Simulation summary

With r²SCAN, from the optical spectrum, we obtain for Pr2Cd5 (space group Ibam) a free-carrier plasma frequency ω_p of 2.67 eV.

Calculations on tetragonal BiSrK6 (space group P4/nmm) (wavelength: 633, thickness: 10) with r²SCAN, from the optical spectrum yield a free-carrier plasma frequency ω_p of 2.25 eV.

With r²SCAN, from the optical spectrum, we obtain for Ag3Ge15O26 (space group Pm) (wavelength: 555, thickness: 200) a free-carrier plasma frequency ω_p of 2.47 eV.